Calculated properties

When Ca₂MgZn₄Al₃ (P4̄m2, no. 115) is calculated with r²SCAN, the field gradient Vzz (Ca) is 1.08 ×10²¹ V/m², the field gradient's asymmetry (Ca) is 0.56, the quadrupole coupling size (Ca) is 1.07 MHz, the highest NQR line (Ca) is 0.221 MHz and the field gradient Vzz (Mg) is -0.02 ×10²¹ V/m².
We ran r²SCAN+U+rVV10 shifted to the HSE06 gap on MnC₅O₅I (Cmcm, no. 63) and found that its onset of direct absorption at 1 per μm is 3.91 eV, its calculated onset above band gap is 0.17 eV, its onset of direct absorption at 10 per μm is 5.06 eV, its direct absorption at 589 nm is 0.00 per μm and its efficiency of an ideal solar cell 0.5 μm thick by direct absorption is 0.1 %.
We ran r²SCAN+U on Ba₇Cr(BO₃)₆ (P1̄, no. 2) (calculated at 300 K) and found that its lattice thermal conductivity is 1.1 W/(m K), its isotopically pure lattice thermal conductivity is 1.2 W/(m K), its lattice thermal conductivity in 100 nm grains is 1.0 W/(m K), its lattice thermal diffusivity is 0.58 mm²/s, its isochoric heat capacity is 1.98 MJ/(m³ K) and its heat capacity weighted anharmonic linewidth percent of frequency is 3.4.
When BaAs₂ (P2₁/m, no. 11) is calculated with TASK, the density of states within about 0.2 eV of the Fermi level is 0.149 states/eV per atom.
We ran HSE06 on NaMnZr₂F₁₁ (100) (C2/m, no. 12) (terminated by half a plane of F over F, from the bulk band edges) and found that its surface electron affinity is 3.02 eV.
We ran HSE06 on Sr₂PdScO₆ (P2₁/c, no. 14) and found that its sizes of the largest moments within atomic spheres (Pd) is 0.34 μB and its sizes of the largest moments within atomic spheres (O) is 0.13 μB.
We ran HSE06+D3(BJ) on HfPtSe₄ (C2/m, no. 12) and found that its calculated band gap is 0.54 eV.
We ran HISS+SOC on CdSn₂Se₂Te (P3m1, no. 156) (ε_biax = -1.5% in the (0001) plane) and found that its density of states within about 0.2 eV of the Fermi level is 0.018 states/eV per atom, its energy relative to the unstrained cell is 3.275 meV/atom and its mean in-plane stress, positive in tension is -1.224 GPa.
We ran r²SCAN on BaTaSbO6 (P-31c) and found that its vibrational free energy (50 K) is 65 meV/atom, its vibrational free energy (100 K) is 63 meV/atom, its vibrational free energy (200 K) is 51 meV/atom, its vibrational free energy (298 K) is 32 meV/atom, its vibrational free energy (600 K) is -62 meV/atom and its vibrational free energy (1000 K) is -242 meV/atom.
When YMg₃Zn₈ (R3m, no. 160) is calculated with r²SCAN, the plasma frequency is 4.41 eV, the rms Fermi velocity is 6.50 ×10⁵ m/s, the resistivity times mean free path is 18.2 ×10⁻¹⁶ Ω m², the lowest plasma frequency is 4.14 eV, the highest plasma frequency is 4.54 eV and the resistivity times mean free path along best axis is 17.0 ×10⁻¹⁶ Ω m².
When amorphous Si₀.₄₇Y₀.₃₁Al₀.₂₂O₁.₇₃ is calculated with r²SCAN+rVV10 (remark: a learned potential made the glass), the density is 3.51 g/cm³.
We ran r²SCAN+rVV10 on Sr(ClO₄)₂·4H₂O (P1̄, no. 2) and found that its elastic constant (C45) is -2.3 GPa, its elastic constant (C46) is -1.4 GPa and its elastic constant (C56) is -1.9 GPa.
We ran r²SCAN+rVV10 on the TiN(100)/ML antimonene junction and found that its unrelaxed work of separation is 0.609 J/m², its spacing is 3.09 Å, its work function of the contact is 2.82 eV and its change of vacuum level on adding the sheet is 0.920 eV.
We ran r²SCAN on LiSn₂SeS₃ (R3̄m, no. 166) and found that its plasma frequency is 2.50 eV, its rms Fermi velocity is 4.00 ×10⁵ m/s, its resistivity times mean free path is 33.0 ×10⁻¹⁶ Ω m², its lowest plasma frequency is 2.42 eV, its highest plasma frequency is 2.67 eV and its resistivity times mean free path along best axis is 26.7 ×10⁻¹⁶ Ω m².
We ran r²SCAN on Pb₅MgTi₂Nb₂O₁₅ (Cm, no. 8) and found that its energy above hull is 14 meV/atom, its cohesive energy is 5.62 eV/atom, its density is 7.98 g/cm³ and its formation energy with spin-orbit coupling is -2.332 eV/atom.
We ran HSE06 on ordered SnSe₀.₅S₀.₅ (Pmn2₁, no. 31) and found that its calculated band gap is 1.04 eV.
When Ba₂MgTe₃ (Pnma, no. 62) is calculated with r²SCAN, the density is 4.97 g/cm³, the energy above competing phases is 6 meV/atom and the cohesive energy is 3.86 eV/atom.
We ran HSE06 on CuHg₂GaS₄ (I4̄, no. 82) and found that its calculated least direct gap is 0.98 eV, its calculated band gap with spin-orbit coupling is 0.97 eV and its calculated least direct gap with spin-orbit coupling is 0.97 eV.
When Sc₄GeTe₃ (I4/mmm, no. 139) is calculated with r²SCAN, the mean interband ε2 from 800 to 2500 nm is 9.4.
When LaMnRuGe₂ (I4̄m2, no. 119) is calculated with r²SCAN, the mean Bader basin volume (La) is 21.5 Å³, the mean Bader basin volume (Mn) is 13.1 Å³, the mean Bader basin volume (Ru) is 20.1 Å³ and the mean Bader basin volume (Ge) is 19.8 Å³.
When CaNi4In2 (I4/mcm) is calculated with r²SCAN, the absorption of a small sphere in water (400 to 700 nm) is 22 μm²/μm³ and the absorption of a small sphere in water (700 to 1350 nm) is 6.1 μm²/μm³.
We ran r²SCAN with HSE06 band edges on N_O in monoclinic BIT (Wyckoff position 2a at (0.36, 0.48, 1.0), chemical potentials most favourable to the defect) and found that its formation energy with Fermi level at valence band top (charge +3) is 0.40 eV, its formation energy with Fermi level at valence band top (charge +2) is 1.29 eV, its formation energy with Fermi level at valence band top (charge 0) is 3.55 eV and its formation energy with Fermi level at valence band top (charge -1) is 4.66 eV.
When Cu2AlGeTe4 (I-42m) is calculated with r²SCAN+rVV10, the unscreened plasma energy of free electrons is 2.29 eV, the least unscreened plasma energy over polarisations is 1.00 eV, the lowest plasmon is 15.85 eV, the interband onset is 0.68 eV, the sunlight absorbed by an opaque piece is 68 % and the daylight through a 10 nm film is 56 %.
When TmCoGe₂ (Cmcm, no. 63) is calculated with r²SCAN, the field gradient Vzz (Co) is 0.36 ×10²¹ V/m², the field gradient's asymmetry (Co) is 0.49, the quadrupole coupling size (Co) is 3.66 MHz and the highest NQR line (Co) is 0.765 MHz.
When Pt₅TlSi (P4/mmm, no. 123) is calculated with r²SCAN, the percent change of axes for 1 percent of volume (a) is 0.29 and the percent change of axes for 1 percent of volume (c) is 0.42.
When SrIn₅ (P6/mmm, no. 191) is calculated with r²SCAN, the density of states within about 0.2 eV of the Fermi level is 0.470 states/eV per atom, the Drude plasma energy (mean over directions) is 5.854 eV, the Drude plasma energy (in the basal plane) is 6.476 eV, the Drude plasma energy (along c) is 4.352 eV, the resistivity times mean free path, ρλ (mean over directions) is 13.67 10⁻¹⁶ Ω m² and the resistivity times mean free path, ρλ (in the basal plane) is 11.78 10⁻¹⁶ Ω m².
We ran r²SCAN on Y₂Cu₆Al (P3̄m1, no. 164) and found that its absorption of a small sphere in water (400 to 700 nm) is 26 μm²/μm³ and its absorption of a small sphere in water (700 to 1350 nm) is 3.1 μm²/μm³.
When ordered PbI₁.₅Br₀.₅ (P6₃mc, no. 186) is calculated with r²SCAN+rVV10, the energy above hull is 12 meV/atom, the cohesive energy is 2.81 eV/atom, the density is 5.99 g/cm³ and the formation energy with spin-orbit coupling is -0.713 eV/atom.
We ran r²SCAN on YNbCo (I4/mmm, no. 139) and found that its density is 6.67 g/cm³, its energy above competing phases is 160 meV/atom, its cohesive energy is 5.02 eV/atom and its states at Fermi level is 0.81 per eV per atom.
When NaInSe₂ (R3̄m, no. 166) is calculated with r²SCAN+rVV10, without spin-orbit coupling, over all directions, the mean electron mass is 0.36 electron masses.
When Ba₃Sc₂WO₉ (P3̄m1, no. 164) is calculated with r²SCAN, the electron mass (in the ab plane) is 1.0 m_e and the electron mass (along c) is 1.3 m_e.
When the (011) surface of Ba5(BO3)3(CN) (C2221) is calculated with r²SCAN, the surface energy is 0.72 J/m².